Calculated properties

With r²SCAN+rVV10, we obtain for NiTaTe5 (No. 63) a volume of 27 Å³/atom.
With DFT (LDA), we obtain for Rb2AsOF5 (I4mm) a calculated band gap of 3.1 eV.
With DFT (r2SCAN), we obtain for SnIn3La8 (No. 59) a net magnetic moment of 0.4 μB/atom.
With DFT (r2SCAN), we obtain for Au11MgSr (No. 12) a states at the Fermi level per eV per atom of its element (Sr 4d) of 0.28 and a states at the Fermi level per eV per atom of its element (Au 5d) of 0.064.
With DFT (r2SCAN), we obtain for SrCoAsH (P4/nmm) (remark: the magnetic order is undecided) a largest atomic moment of 0.62 μB, a magnetisation of 0.10 T, a size of the spin polarisation at Fermi level of 35 % and a lead of parallel spins over the best other order of 0.0 meV per magnetic atom.
Calculations on interstitial O in Li5AlO4 (Pbca) with r²SCAN with HSE06 band edges yield a zero phonon line (hole capture at charge -1) of 3.75 eV, a relaxation energy (hole capture at charge -1) of 2.48 eV, a mean phonon energy (hole capture at charge -1) of 37 meV, a lower bound on the Huang Rhys factor (hole capture at charge -1) of 67.8, a classical barrier to nonradiative capture (hole capture at charge -1) of 0.16 eV and an emission peak if radiative (hole capture at charge -1) of 1.28 eV.
Calculations on the CdSnAs2(101)/AgAlTe2(101) interface, lattice match 2 with r²SCAN+rVV10 (remark: this method missed its lab check) yield a valence offset (film less substrate) of 0.42 eV and a conduction offset (film less substrate) of -1.15 eV.
With r²SCAN+rVV10 with HSE06 band edges, we obtain for Fe on In's site in zinc-blende InP (F-43m) (in the growth that favours it most) a formation energy with Fermi level in mid gap of 1.63 eV.
With CCSD(T) embedded in RPA+, we obtain for migration of the H interstitial in Si2N2O (orthorhombic, charge state +1) (remark: this method missed its lab check) a migration barrier (along [0 0 1]) of 1.73 eV.
Calculations on Co2Pt3 (I4/mmm) with DFT (r2SCAN) yield a bulk modulus of 237 GPa.
Calculations on Yb(CO3)(OH) (No. 19) with DFT (r2SCAN) yield a distance to the next valence band of its spin of 0.00 eV and a distance to the valence top of the other spin of 0.09 eV.
With r²SCAN with HSE06's shift, we obtain for amorphous Hf74Si19Al7 oxynitride with 48% N (remark: a learned potential made the glass) a calculated Tauc gap of 3.63 eV and a refractive index at 633 nm of 2.283.